First-principles data

Sc4Bi3Se [Cmmm] / r²SCAN / transition temperature T_c calculated with μ* set to 0.10 0.00 K / transition temperature T_c calculated with μ* set to 0.16 0.00 K
SrSnP [P4/nmm] / r²SCAN / transition temperature T_c calculated with μ* set to 0.10 2.0 K / transition temperature T_c calculated with μ* set to 0.16 0.85 K
SrZn2 [Imma] / r²SCAN / transition temperature T_c calculated with μ* set to 0.10 1.3 K / transition temperature T_c calculated with μ* set to 0.16 0.39 K
MoSi2-type Hf2Cu [I4/mmm] / PBEsol+SOC / transition temperature T_c calculated with μ* set to 0.10 0.00 K / transition temperature T_c calculated with μ* set to 0.16 0.00 K